DFT results

## Ba3Ca [Fm-3m, cubic]
MS-B86bl results
cell volume: 976.4 Å³
number of formula units Z: 4

## Li2BiAsF12 [P-1]
DFT (PBE) results
remark: doubtful
cell volume V (16 atoms): 221.9 Å³

## MgCu2SiTeSe3 [Cm, monoclinic]
DFT (r2SCAN) results
cell volume V: 372.0 Å³
number of atoms in the cell: 16

## MoWO6 [P4mm, tetragonal]
DFT (r2SCAN) results
unit cell volume: 112.2 Å³
number of formula units Z: 1

## Ga4Se3S [Cm]
rev-vdW-DF2 results
volume of the conventional unit cell (16 atoms): 385.6 Å³

## AuMn3Ti2 [P63/mmc, hexagonal]
DFT (PBEsol) results
unit cell volume: 160.1 Å³
number of atoms in the cell: 12

## ordered Sc0.25Ga0.75N [Pmn21, orthorhombic]
DFT (r2SCAN) results
volume of the unit cell (16 atoms): 194.1 Å³

## CdCaK2P2 [Ibam, orthorhombic]
DFT (r2SCAN) results
conventional cell volume: 681.6 Å³
number of formula units Z: 4

## Pd3Al5 [Pmmm]
MS-PBEl results
cell volume (8 atoms): 117.5 Å³

## Ba4Ge3O10 [I4/mmm]
PET-MAD-S 1.6+D3(BJ) (machine-learned potential) results
volume of the unit cell (Z = 2): 443.5 Å³

## C7H5F2NO [P21/c, monoclinic]
r²SCAN+rVV10 results
cell volume (64 atoms): 626.6 Å³

## CsScSe2 [R-3m, rhombohedral]
hybrid DFT (HSE06) results
unit cell volume (hexagonal axes): 350.7 Å³
number of atoms in the cell: 12
volume per atom: 29.22 Å³